[r2SCAN+rVV10] sodium ytterbium sulfide NaYbS2 (R-3m, no. 166): ρ_calc = 5.00 g/cm^3, signed distance to the hull of all other phases (positive above) = -4 meV atom⁻¹, crystal binding energy relative to isolated atoms = 4.31 eV per atom, density of states at the Fermi level = 0.47 per eV per atom
[vdW-DF3-opt2] tin selenide SnSe (P-3m1, no. 164): ρ_calc = 5.47 g/cm^3, signed distance to the hull of all other phases (positive above) = 121 meV atom⁻¹, density of states at the Fermi level = 0.12 per eV per atom; vs expt.: SnSe (Pnma): density 6.18 g/cm³ (theoretical (fully dense) density)
[DFT (PBEsol)] zinc manganese oxide Zn3MnO4 (Pmmm, no. 47): ρ_calc = 6.583 g/cm^3, mean distance to the closest neighbouring atom = 2.134 Å, lattice parameter a = 3.020 Å, b lattice parameter = 4.329 Å, lattice parameter c = 6.078 Å, average distance from the Zn site to its 6 nearest neighbors = 2.145 Å
[r2SCAN meta-GGA] hafnium lead boride Hf3PbB5 (P-6m2, no. 187): ρ_calc = 11.64 g/cm^3, signed distance to the hull of all other phases (positive above) = 42 meV atom⁻¹, crystal binding energy relative to isolated atoms = 6.77 eV per atom, density of states at the Fermi level = 0.21 per eV per atom
[r2SCAN meta-GGA] Ga4As3Bi (Amm2, no. 38), Imm2 order: ρ_calc = 5.936 g/cm^3, mean distance to the closest neighbouring atom = 2.491 Å, lattice parameter a = 4.122 Å, b lattice parameter = 8.265 Å, lattice parameter c = 11.71 Å
[r2SCAN meta-GGA] Sc2ZrNiCu2Ga3 (Imm2, no. 44): ρ_calc = 6.691 g/cm^3, mean distance to the closest neighbouring atom = 2.584 Å, lattice parameter a = 6.980 Å, b lattice parameter = 11.88 Å, lattice parameter c = 6.894 Å
[r2SCAN+rVV10] amorphous Ge33S37Se30 (remark: a learned potential made the glass): density d = 3.38 g/cm^3
[r2SCAN meta-GGA] Chevrel-phase Mo3S4: ρ_calc = 5.11 g/cm^3, signed distance to the hull of all other phases (positive above) = 51 meV atom⁻¹, crystal binding energy relative to isolated atoms = 4.89 eV per atom, density of states at the Fermi level = 0.58 per eV per atom; vs expt.: density 5.2 g/cm³ (X-ray density from lattice parameters)